DFT results

1. La2Ni9Si (Cmmm, orthorhombic): r2SCAN meta-GGA computed band gap 0.00 eV
2. scheelite calcium wolframate, Nb dopant on a W site: DD-RSH-CAM (remark: further charges may be stable) (+1/0) CTL above the VBM 2.38 eV, (+1/0) CTL below the CBM 4.96 eV, (0/-1) CTL above the VBM 2.48 eV, (0/-1) CTL below the CBM 4.86 eV
3. CaZn2Ge2 (I4/mmm): r2SCAN meta-GGA calculated density 5.48 g cm⁻³, E_hull (compound itself excluded from the hull) 22 meV atom⁻¹, atomization energy per atom 2.92 eV/atom, D(EF) 0.21 per eV per atom
4. AlxGa1−xP (x = 0.375)–AlP heterointerface on a (001) GaP substrate: HSE06 + spin-orbit coupling ΔEc (AlP relative to Al0.375Ga0.625P) -0.391 eV, ΔEv (Al0.375Ga0.625P relative to AlP) 0.380 eV, computed bandgap of Al0.375Ga0.625P 2.215 eV, computed bandgap of AlP 2.204 eV
5. BaPt3 (R-3m, rhombohedral), (0001) facet: r2SCAN meta-GGA γ_surf 0.92 J/m²
6. TlScP2S6 (Fdd2, orthorhombic): r2SCAN+rVV10 electron effective mass m* 5.30 m_e
7. LaCu4As3 (P4/mmm, tetragonal): r2SCAN meta-GGA volume per atom 17.4 Å³/atom
8. SrPd(PO4)2 (C2/c, monoclinic), at T = 600 K: r2SCAN meta-GGA lattice heat conductivity 1.9 W/(m·K), isotopically pure lattice thermal conductivity 1.9 W/(m·K), lattice thermal conductivity including grain-boundary scattering (100 nm grains) 1.7 W/(m·K), lattice thermal diffusivity αL 0.67 mm²/s, CV per unit volume 2.84 MJ/(m³ K), specific-heat-weighted anharmonic phonon linewidth in percent of frequency 4.8
9. Pd2ZrSn (P63/mmc, hexagonal): r2SCAN meta-GGA dNN(Pd–Sn) 2.70 angstrom, dNN(Pd–Zr) 2.90 angstrom
10. KHoP4O12 (C2/c), (110) surface, ending in O over Ho: r2SCAN meta-GGA (remark: 4f levels left out) E − E_VBM of occupied surface states 0.44 eV, depth of empty surface states below the conduction band minimum 0.29 eV, isotropic part of the surface stress tensor (positive for tension) -0.4 N/m
11. RhPS (P213, cubic): r2SCAN meta-GGA electron effective mass mn* (density of states) 9.4 m_e, conduction band effective density of states Nc at room temperature 7.2e+20 per cm³, CB1–CB2 separation 0.04 eV, hole eff. mass 0.46 m_e, valence band DOS mass 2.5 m_e, effective valence band density of states (300 K) 1e+20 per cm³
12. ordered Rb0.5K1.5MoO4 (P-3m1, trigonal): r2SCAN meta-GGA energy above the convex hull 53 meV atom⁻¹, atomization energy per atom 4.89 eV/atom, calculated density 3.11 g cm⁻³